Ca3 Lu4 O9 (space group R3, no. 146) was studied in r2SCAN+rVV10, where its unit-cell volume (hexagonal axes, 48 atoms) equals 684.0 Å³.
Within r2SCAN+rVV10, BaBi2Ru8O24 (space group P21/m) is found to have a unit cell volume of 936.6 Å³ and a number of formula units Z of 2.